Within r2SCAN+rVV10, amorphous 92.5SiO2·4.8Al2O3·2.7P2O5 (remark: a learned potential made the glass) is found to have a density ρ of 2.251 g/cm^3, a Young modulus of 66.539 GPa, an average cation coordination number of 3.995, a bond length (mean) of 1.626 Å and a formation energy per atom (E_form) of -2.943 eV atom⁻¹.
orthorhombic LaCuO2 in Pmma was studied in r²SCAN, where its density ρ equals 6.009 g/cm^3, its ⟨dNN⟩ equals 2.111 Å, its unit-cell parameter a equals 5.152 Å, its lattice parameter b equals 5.036 Å, its c equals 4.995 Å and its average distance from the O site to its first coordination shell equals 2.297 Å.
Within r²SCAN, rhombohedral CaSn2Se4F2 in R-3m is found to have a density ρ of 4.99 g/cm^3, an energy above the convex hull of competing phases of 73 meV per atom and an E_coh of 3.90 eV atom⁻¹.
Within r²SCAN, Pt3InSn in R-3m is found to have a density ρ of 14.10 g/cm^3, an energy above the convex hull of competing phases of 3 meV per atom, an E_coh of 5.09 eV atom⁻¹ and a DOS at EF of 0.15 per eV per atom.
Within r²SCAN, monoclinic Be2B2O5 in P21 is found to have a density ρ of 3.11 g/cm^3, an energy above the convex hull of competing phases of 32 meV per atom and an E_coh of 6.49 eV atom⁻¹.
Within r²SCAN, orthorhombic Mg2Al4Ge5O18 in Cccm is found to have a density ρ of 3.13 g/cm^3, an energy above the convex hull of competing phases of 52 meV per atom and an E_coh of 5.52 eV atom⁻¹.
Mo4V in I4/m was studied in r²SCAN, where its density ρ equals 9.505 g/cm^3, its ⟨dNN⟩ equals 2.693 Å, its unit-cell parameter a equals 6.973 Å, its c equals 3.124 Å and its average nearest-neighbor distance at the 8-coordinate V site equals 2.693 Å.
Within PBEsol, MnCo in Pm-3m (+1.5% uniaxial strain along [001]) is found to have a density ρ of 8.491 g/cm^3, a ⟨dNN⟩ of 2.437 Å, a shortest Co nearest-neighbour distance of 2.437 Å, a maximum distance from Co to its first-shell neighbors of 2.437 Å and a mean strain normal to the load axis of -0.495 %.
orthorhombic CuGa3P2Se2 in Fmm2 was studied in r²SCAN, where its density ρ equals 4.86 g/cm^3, its energy above the convex hull of competing phases equals 22 meV per atom and its E_coh equals 3.56 eV atom⁻¹.
Within r²SCAN, monoclinic K2AgF4 (potassium tetrafluoroargentate(II)) in P21/c is found to have a density ρ of 3.50 g/cm^3, an energy above the convex hull of competing phases of 11 meV per atom and an E_coh of 3.45 eV atom⁻¹.
rhombohedral Co4AlGe3 in R3 was studied in r²SCAN, where its density ρ equals 8.22 g/cm^3, its energy above the convex hull of competing phases equals 54 meV per atom, its E_coh equals 4.43 eV atom⁻¹ and its DOS at EF equals 0.20 per eV per atom.
trigonal CsCu7 in P-3m1 was studied in r2SCAN+rVV10, where its density ρ equals 5.36 g/cm^3, its energy above the convex hull of competing phases equals 39 meV per atom, its E_coh equals 3.67 eV atom⁻¹ and its DOS at EF equals 0.38 per eV per atom.
orthorhombic MgGa2GeN4 in Pmn21 was studied in r²SCAN, where its density ρ equals 5.26 g/cm^3, its energy above the convex hull of competing phases equals 4 meV per atom and its E_coh equals 4.49 eV atom⁻¹.
a-Al0.54Si0.46O0.709N0.681 was studied in r2SCAN+rVV10 (remark: a learned potential made the glass), where its density ρ equals 2.94 g/cm^3.
Within rev-vdW-DF2, Ca7LaN3 in P3m1 is found to have a density ρ of 2.67 g/cm^3, an energy above the convex hull of competing phases of 39 meV per atom and a DOS at EF of 0.47 per eV per atom.
Cu2Cr3SbS8 in R-3m was studied in r²SCAN, where its density ρ equals 4.36 g/cm^3, its energy above the convex hull of competing phases equals -23 meV per atom, its E_coh equals 3.94 eV atom⁻¹ and its DOS at EF equals 0.03 per eV per atom.
Mn5Si2B in I4/mcm was studied in r²SCAN, where its density ρ equals 6.17 g/cm^3, its E_coh equals 4.25 eV atom⁻¹ and its DOS at EF equals 0.588 per eV per atom.
orthorhombic LiBiCuSbS4 in Pmn21 was studied in r2SCAN+D4, where its density ρ equals 5.04 g/cm^3 and its energy above the convex hull of competing phases equals 26 meV per atom.
cubic RuRhGa2 in Fm-3m was studied in r²SCAN, where its density ρ equals 10.61 g/cm^3, its ⟨dNN⟩ equals 2.594 Å, its unit-cell parameter a equals 5.991 Å and its average nearest-neighbor distance at the 8-coordinate Rh site equals 2.594 Å.
orthorhombic BaPbTiSnO6 in Pmmm was studied in HSE06, where its density ρ equals 7.734 g/cm^3, its ⟨dNN⟩ equals 2.152 Å, its unit-cell parameter a equals 4.040 Å, its lattice parameter b equals 5.676 Å, its c equals 5.684 Å and its mean interatomic distance between barium and its 12 nearest neighbouring atoms equals 2.850 Å.
Within r²SCAN, monoclinic Mg4ZnSe5 in P21 is found to have a density ρ of 3.62 g/cm^3, an energy above the convex hull of competing phases of 8 meV per atom and an E_coh of 3.44 eV atom⁻¹.
Within r2SCAN+rVV10, a-Ge19Se49S32 (remark: a learned potential made the glass) is found to have a density ρ of 3.52 g/cm^3.
Within r²SCAN, cubic InAl3N4 in P-43m is found to have a density ρ of 4.52 g/cm^3, an energy above the convex hull of competing phases of 81 meV per atom and an E_coh of 5.21 eV atom⁻¹.
TiFeIrIn in F-43m was studied in r²SCAN, where its density ρ equals 11.1 g/cm^3.